First-principles data

thallium bismuth sulfide TlBiS₂ [R-3m, no. 166], holes
functional: r²SCAN+SOC
remark: The undoped crystal's own electrons and holes change the coefficient by 10 μV/K or more up to 10¹⁸ per cm³ at 300 K, up to 10¹⁹ at 600 K and up to 10¹⁹ at 900 K, and the second set's often at heavier doping and lower temperature too. Those values, of which some even have their sign reversed, hang on the gap, and on giving electrons and holes the same relaxation time. r2SCAN usually makes a gap too narrow. HSE06 gives these bands a gap of 0.27 eV
S (900 K, doping 1e+18 cm⁻³): -16 μV K⁻¹
S (900 K, doping 1e+19 cm⁻³): 155 μV K⁻¹
S (900 K, doping 1e+20 cm⁻³): 221 μV K⁻¹
S (900 K, doping 1e+21 cm⁻³): 124 μV K⁻¹